| Formula | Symmetry | Functional | E_g (paramagnetic, frontier-band DMFT) [eV] | Frontier-band DMFT long-time local moment [Bohr magnetons] |
|---|---|---|---|---|
| monoclinic AlMoO₃ | P2₁/m | r2SCAN+DMFT on the frontier bands at 600 K, paramagnetic | 3.3 | 2.9 |